Calculated properties

Ba2V3O8(OH) (P21/m); r²SCAN+U; unit cell volume (Z = 2): 410.4 Å³